Computed values

SbAsCl5F3 (Cm) / r2SCAN+D4 / cell volume 508.2 Å³ / number of formula units Z 2
AsCa₃LaSe₃ (I4̄3m, #217) / r2SCAN+rVV10 / cell volume (64 atoms) 1722 Å³ / volume per atom 26.91 Å³
O₆Pr₂Ra₃ (R3, #146) / DFT-r2SCAN / cell volume (hexagonal axes) 704.9 Å³ / number of formula units Z 3
CoFeSiZn (F4̄3m, #216) / PET-OMat-S (machine-learned potential) / cell volume 193.0 Å³ / number of atoms in the cell 16
Cd₄HgSe₅ (I4̄, #82) / DFT-r2SCAN / cell volume 581.2 Å³ / number of formula units Z 2
zirconium disulphide (Fm3̄m, #225) / PET-MAD-S 1.6 (machine-learned potential) / cell volume (Z = 4) 243.4 Å³
2H-zinc monoselenide / Stillinger-Weber (force field) / cell volume 91.09 Å³ / number of atoms in the cell 4
Hg₂Te₃Zn (P3m1, #156) / r2SCAN+D3(BJ)-ATM / cell volume (Z = 1) 195.8 Å³